First-principles data

Within r²SCAN+rVV10, Eu(OCN)2 (Fdd2) is found to have a cell volume V of 773.4 Å³ and a number of atoms in the cell of 56.
Zr4GaC2S (P-6m2) was studied in GGA-PBEsol, where its unit cell volume (Z = 1) equals 126.5 Å³ and its volume per atom equals 15.81 Å³.
Within r²SCAN, hexagonal RuSe2Zr6 (P-62m, hexagonal) is found to have a cell volume V (Z = 1) of 179.4 Å³.
Within r²SCAN, YbNi2B2C (I4/mmm) is found to have a unit cell volume (12 atoms) of 126.6 Å³.
tetragonal Au2Ga2Y (P4/nmm, tetragonal) was studied in PET-MAD-S 1.6 (machine-learned potential), where its unit cell volume equals 195.0 Å³, its number of formula units Z equals 2 and its volume per atom equals 19.50 Å³.
tetragonal GaGeInTe3 (I4mm, tetragonal) was studied in GGA-PBEsol, where its volume of the unit cell equals 322.1 Å³, its number of atoms in the cell equals 12 and its volume per atom equals 26.84 Å³.
monoclinic SrTe2 (C2/c, monoclinic) was studied in r²SCAN, where its unit-cell volume equals 444.2 Å³ and its number of atoms in the cell equals 12.
Within r²SCAN, B1-MoN is found to have a cell volume of 80.95 Å³, a number of formula units Z of 4 and a volume per atom of 10.12 Å³.
Within MACE-MPA-0 (machine-learned potential), tetragonal Ga3MoZr4 (I4/mcm, tetragonal) is found to have a cell volume (32 atoms) of 602.6 Å³.
Within r²SCAN, orthorhombic Au5Zn2 (Ibam, orthorhombic) is found to have a unit-cell volume (28 atoms) of 471.2 Å³ and a volume per atom of 16.83 Å³.
Within PET-MAD-S 1.6 (machine-learned potential), orthorhombic BaGa5Zn2 (Immm, orthorhombic) is found to have a conventional cell volume of 325.5 Å³, a number of formula units Z of 2 and a volume per atom of 20.34 Å³.
PtCoGeSi (P21/m) was studied in r²SCAN, where its unit cell volume (8 atoms) equals 111.2 Å³.
tetragonal Ba2O5Sc2 (P4/mmm, tetragonal) was studied in SCAN+rVV10, where its conventional cell volume (Z = 1) equals 140.2 Å³.
hexagonal Al4Ca3Zn2 (P-62m, hexagonal) was studied in GGA-PBEsol, where its unit cell volume equals 190.0 Å³, its number of formula units Z equals 1 and its volume per atom equals 21.11 Å³.
rhombohedral NaO3Ta (R3c, rhombohedral) was studied in LDA (remark: doubtful), where its unit cell volume (hexagonal axes, 30 atoms) equals 343.8 Å³.
Within r²SCAN, hexagonal B2Ir3La (P6/mmm, hexagonal) is found to have a unit-cell volume (Z = 1) of 83.28 Å³.
cubic Re (Im-3m, cubic) was studied in r²SCAN, where its cell volume equals 29.70 Å³ and its number of atoms in the cell equals 2.
Within r²SCAN+rVV10, orthorhombic Ag2Br2HgTe (Cmc2_1, orthorhombic) is found to have a cell volume V of 670.3 Å³ and a number of atoms in the cell of 24.
rhombohedral Al16CuLi15O32 (R-3m, rhombohedral) was studied in HSE06, where its volume of the conventional unit cell (hexagonal axes, 192 atoms) equals 1551 Å³.
Within r²SCAN+U+rVV10, CsMn2GeCl8 (P-3) is found to have a cell volume of 317.2 Å³, a number of formula units Z of 1 and a volume per atom of 26.43 Å³.
Within PET-MAD-S 1.6 (machine-learned potential), tetragonal AsLaZr (P4/nmm, tetragonal) is found to have a cell volume of 148.0 Å³ and a number of atoms in the cell of 6.
orthorhombic B4Ca2Rh5 (Fmmm, orthorhombic) was studied in r²SCAN, where its cell volume (44 atoms) equals 599.3 Å³ and its volume per atom equals 13.62 Å³.
hexagonal ordered GaSb0.25As0.75 (P6_3mc, hexagonal) was studied in HSE06, where its cell volume V (16 atoms) equals 388.6 Å³.
Within HSE06+D3, monoclinic HfPtSe8Sn2 (Cm, monoclinic) is found to have a cell volume of 609.1 Å³ and a number of atoms in the cell of 24.
Within GGA-PBE, tetragonal AlNdSi (I4_1md, tetragonal) is found to have a conventional cell volume (Z = 4) of 264.0 Å³ and a volume per atom of 22.00 Å³.
trigonal GaIn3Se2Te2 (P3m1, trigonal) was studied in r²SCAN+rVV10, where its cell volume equals 249.9 Å³ and its number of formula units Z equals 1.
tetragonal Ag3PS4 (I-42m, tetragonal) was studied in PBEsol+D3, where its cell volume V (16 atoms) equals 328.2 Å³.
Within r²SCAN, monoclinic AuBaInO4 (C2/m, monoclinic) is found to have a unit cell volume of 535.6 Å³, a number of formula units Z of 4 and a volume per atom of 19.13 Å³.
Within optPBE-vdW, tetragonal AlCuRu2 (P4/mmm, tetragonal) is found to have a unit cell volume of 53.34 Å³ and a number of formula units Z of 1.
Within r²SCAN, tetragonal Mg2P2Rh5Zn (P4/mbm, tetragonal) is found to have a unit cell volume (20 atoms) of 286.2 Å³ and a volume per atom of 14.31 Å³.
Within MS0, cubic InLiNbRh (F-43m, cubic) is found to have a cell volume V (Z = 4) of 247.9 Å³.
Within r²SCAN-L, orthorhombic CN3TiW3 (Pmm2, orthorhombic) is found to have a unit cell volume of 81.61 Å³ and a number of atoms in the cell of 8.